Simulation summary

We ran DFT (r2SCAN) on the rubidium sodium beryllium fluoride RbNa2BeF6 [No. 15] and found that its magnetisation is 0.064 T.

We ran DFT (r2SCAN) on the Mg-Ni-Pd compound Mg3NiPd12 [No. 123] and found that its magnetisation is 0.11 T and its spin polarisation at Fermi level is -24 %.

We ran DFT (r2SCAN) on the V-Mn compound V13Mn2 [No. 2] and found that its magnetisation is 0.17 T and its spin polarisation at Fermi level is -10 %.

When AgRu2(P2O7)2 [No. 2] is calculated with DFT (r2SCAN), the magnetisation is 0.14 T and the spin polarisation at Fermi level is -100 %.

We ran DFT (r2SCAN) on Co13Pt3 [P-6m2] and found that its magnetisation is 1.59 T and its spin polarisation at Fermi level is -68 %.

When the sodium chromium vanadium selenide Na3CrV3Se8 [No. 166] is calculated with DFT (r2SCAN), the magnetisation is 0.29 T and the spin polarisation at Fermi level is 99 %.

When the Mn-Ni-Pt-Al compound MnNiPtAl [No. 119] is calculated with DFT (r2SCAN), the magnetisation is 1.00 T and the spin polarisation at Fermi level is 13 %.

When the rubidium sodium plutonium fluoride RbNaPuF6 [No. 163] is calculated with DFT (r2SCAN), the magnetisation is 0.26 T.

When C16H24N2NiO10S2 [No. 2] is calculated with r²SCAN+rVV10, the magnetisation is 0.046 T.

We ran DFT (r2SCAN) on the Ta-Cr-Ni compound TaCrNi [No. 38] and found that its magnetisation is 0.17 T and its spin polarisation at Fermi level is 10 %.

When BaNiAtO6 [No. 5] is calculated with r²SCAN+U, the magnetisation is 0.084 T.

When Co3S8 [R-3] is calculated with DFT (r2SCAN), the magnetisation is 0.071 T and the spin polarisation at Fermi level is 100 %.